Simulation summary

[LDA] zinc-blende ZnSe: unit cell volume (8 atoms) = 172.3 Å³
[r2SCAN] tetragonal SnCuNi2 (I4/mmm): unit cell volume = 103.5 Å³, number of formula units Z = 2, volume per atom = 12.94 Å³